Formula	Space group	Case	Theory	Remark	Result
beta-Tl$_{2}$TeO$_{3}$	-	-	r2SCAN+rVV10	-	electron mass within layers 1.2 m_e; electron density of states mass 2.3 m_e; effective density of conduction states at 300 K 8.7e+19 per cm³; distance to the next conduction band 0.00 eV; hole mass 2.6 m_e; hole mass within layers 3.3 m_e
PbTlRbO$_{3}$	P2$_{1}$/m	-	r2SCAN meta-GGA	-	electron mass (along b) 0.38 m_e; electron mass (at 15° from [101]) 0.63 m_e; electron mass (at 2° from [10−1]) 1.1 m_e
NbP$_{2}$	C2/m	-	r2SCAN with spin–orbit coupling	The undoped crystal's own electrons and holes change the coefficient by 10 μV/K or more up to 10²⁰ per cm³ at 300 K, up to 10²¹ at 600 K and up to 10²¹ at 900 K, and the second set's often at heavier doping and lower temperature too. Those values, of which some even have their sign reversed, hang on the overlap, and on giving electrons and holes the same relaxation time. r2SCAN can close a real gap. HSE06 gives these bands no gap	undoped carriers of each sign (300 K) 7.5e+19 per cm³; undoped carriers of each sign (600 K) 1.2e+20 per cm³; undoped carriers of each sign (900 K) 1.9e+20 per cm³
Ca$_{3}$Al$_{2}$Se$_{6}$O$_{18}$	R$\bar{3}$c	-	r2SCAN shifted to the HSE06 gap	-	onset of direct absorption at 1 per μm 5.58 eV; computed onset above band gap 0.25 eV; onset of direct absorption at 10 per μm 5.92 eV; direct absorption at 589 nm 0.00 per μm; efficiency of an ideal solar cell 0.5 μm thick by direct absorption 0.0 %
C14H23NO2	P-1	-	r2SCAN+rVV10	-	energy above hull 84 meV/atom; cohesive energy 4.55 eV/atom; density 1.18 g/cm³
CsKNa2Te2	P4mm	-	MS0	-	volume 38 Å³/atom
AgBi2CuO2Se2	P-4m2	-	r2SCAN meta-GGA	-	mean electronic permittivity 11.82
NiTe$_{6}$O$_{13}$	R$\bar{3}$	-	r2SCAN+U and HSE06	-	static dielectric constant 23
I4/mmm MoSi2(001) on R-3m NaInSe2(10-14)	-	-	r2SCAN+rVV10	-	shortest distance across 2.40 Å; interface dipole 0.77 eV
AgHg$_{3}$	Cmmm	-	DFT (PBEsol)	-	volume 21 Å³/atom
AuCu$_{2}$	I4/mmm	-	r2SCAN meta-GGA	-	absorption of a small sphere in water (400 to 700 nm) 29 μm²/μm³; absorption of a small sphere in water (700 to 1350 nm) 1.6 μm²/μm³
perovskite MnGdO$_{3}$	-	-	optB86b-vdW	-	formation energy -2.8 eV/atom
ScNbSb	Pnma	-	r2SCAN meta-GGA	-	interband ε2 (3 eV) 15; interband ε2 (5 eV) 9.0
V$_{6}$BP$_{2}$	P$\bar{6}$2m	-	r2SCAN meta-GGA	-	formation energy -0.8 eV/atom
ZnSrO$_{2}$	Pna2$_{1}$	hole carriers	HSE06 with spin–orbit coupling	The holes are so heavy that they may hop rather than move in bands, which the calculation assumes	highest power factor over relaxation time (300 K) 12 ×10¹⁰ W/(m K² s); highest power factor over relaxation time (600 K) 18 ×10¹⁰ W/(m K² s); highest power factor over relaxation time (900 K) 18 ×10¹⁰ W/(m K² s)
NiPt$_{4}$Co$_{3}$	I4/mmm	-	HSE06 hybrid DFT	-	computed band gap 0.0 eV